DFT results

crystal; symmetry; case; theory; frequency ω at which the normalized cumulative κL of 100 nm grains reaches 50% [cm⁻¹]; frequency ω at which the normalized cumulative κL of 100 nm grains reaches 90% [cm⁻¹]
LaRbO2; R-3m; absolute temperature 300 K; r²SCAN; 86; 189
La3InO6; Cmc21; at 600 K; r²SCAN; 50; 166